ordered MgSe0.2S0.8 (No. 139) / r2SCAN / density 3.00 g/cm^3 / energy relative to the most stable decomposition products 13 meV/atom / E_coh per atom 3.91 eV per atom
ordered Al0.75In0.25P0.75Sb0.25 (No. 25) / HSE06 / density 3.590 g/cm^3 / nearest-neighbor distance averaged over all atoms 2.422 angstrom / lattice constant a 4.061 angstrom / b lattice parameter 8.122 angstrom / lattice parameter c 5.756 angstrom / mean nearest-neighbour (NN) distance of indium for a coordination number of 4 2.561 angstrom
amorphous Ge25S48Te27 / r²SCAN+rVV10 (remark: a learned potential made the glass) / density 3.65 g/cm^3
CaPt5 (P6/mmm) / r2SCAN / density 15.50 g/cm^3 / energy relative to the most stable decomposition products -27 meV/atom / E_coh per atom 5.67 eV per atom / electronic density of states at the Fermi level N(EF) 0.52 per eV per atom